{"formula": "orthorhombic ordered Cd₀.₅Zn₀.₅S", "sg": "Pmc2₁", "xc": "r²SCAN", "n (E ∥ a)": 2.310, "index of refraction for b-polarized light": 2.331, "n (E ∥ c)": 2.346}
{"formula": "Se2S", "sg": "C2", "xc": "r²SCAN and r²SCAN+rVV10", "index of refraction for b-polarized light": 2.489, "n (E ∥ a)": 2.678, "n (E ∥ c)": 3.341}
{"formula": "orthorhombic Mg₂GeSiN₄", "sg": "Pmn2₁", "xc": "r²SCAN", "n (E ∥ a)": 2.143, "index of refraction for b-polarized light": 2.041, "n (E ∥ c)": 2.109}
{"formula": "3R-ZrCl₂", "sg": "R3m", "xc": "r²SCAN", "n (E ⊥ c)": 3.379, "n (E ∥ c)": 1.929}
{"formula": "monoclinic C₉H₁₇NO₆", "sg": "P2₁", "xc": "r²SCAN", "refractive index for light polarized at θ = 57° from z and φ = 180° from x": 1.539, "index of refraction for b-polarized light": 1.576, "refractive index for light polarized at θ = 33° from z and φ = 0° from x": 1.623}
{"formula": "trigonal ordered MoSe₁.₅S₀.₅", "sg": "P3m1", "xc": "r²SCAN", "n (E ⊥ c)": 3.971, "n (E ∥ c)": 2.561}
{"formula": "tetragonal ordered Mg₀.₅Zn₀.₅Te", "sg": "I4̄2d", "xc": "r²SCAN and r²SCAN+rVV10", "n (E ⊥ c)": 2.488, "n (E ∥ c)": 2.501}
{"formula": "tetragonal ZrAg₄Se₄", "sg": "I4̄2m", "xc": "r²SCAN", "n (E ⊥ c)": 2.650, "n (E ∥ c)": 2.606}
{"formula": "orthorhombic TaCu₂TlS₄", "sg": "Ama2", "xc": "r²SCAN", "n (E ∥ a)": 2.403, "index of refraction for b-polarized light": 2.401, "n (E ∥ c)": 2.543}
{"formula": "Cd2TeSe", "sg": "I-42d", "xc": "r²SCAN and r²SCAN+rVV10", "n (E ⊥ c)": 2.657, "n (E ∥ c)": 2.665}
{"formula": "InGaHfF6", "sg": "C2", "xc": "r²SCAN", "refractive index for light polarized at θ = 19° from z and φ = 0° from x": 1.620, "index of refraction for b-polarized light": 1.659, "refractive index for light polarized at θ = 71° from z and φ = 180° from x": 1.693}
{"formula": "Mg2TeSe", "sg": "R3m", "xc": "r²SCAN", "n (E ⊥ c)": 2.163, "n (E ∥ c)": 2.158}
{"formula": "monoclinic AlAgSeS", "sg": "Cc", "xc": "r²SCAN", "refractive index for light polarized at θ = 15° from z and φ = 180° from x": 2.330, "index of refraction for b-polarized light": 2.408, "refractive index for light polarized at θ = 75° from z and φ = 0° from x": 2.412}
{"formula": "LuBiO3", "sg": "R3c", "xc": "r²SCAN", "n (E ⊥ c)": 2.247, "n (E ∥ c)": 2.212}
{"formula": "orthorhombic MgAg₂GeS₄", "sg": "Pmn2₁", "xc": "r²SCAN", "n (E ∥ a)": 2.292, "index of refraction for b-polarized light": 2.398, "n (E ∥ c)": 2.406}
{"formula": "rhombohedral ordered Mg₀.₂Cd₀.₈S", "sg": "R3m", "xc": "r²SCAN and r²SCAN+rVV10", "n (E ⊥ c)": 2.258, "n (E ∥ c)": 2.245}
{"formula": "triclinic Al₂ZnSeS₃", "sg": "P1", "xc": "r²SCAN", "refractive index for light polarized at θ = 72° from z and φ = −135° from x": 2.219, "refractive index for light polarized at θ = 23° from z and φ = 2° from x": 2.226, "refractive index for light polarized at θ = 75° from z and φ = 130° from x": 2.235}
{"formula": "tetragonal GaIn₄AgSe₈", "sg": "P4̄2m", "xc": "r²SCAN", "n (E ⊥ c)": 2.681, "n (E ∥ c)": 2.676}
{"formula": "langasite-type TaGa₃Ba₃Si₂O₁₄", "xc": "r²SCAN", "n (E ⊥ c)": 1.804, "n (E ∥ c)": 1.849}
{"formula": "trigonal CaBr₂·6H₂O", "sg": "P321", "xc": "r²SCAN", "n (E ⊥ c)": 1.620, "n (E ∥ c)": 1.574}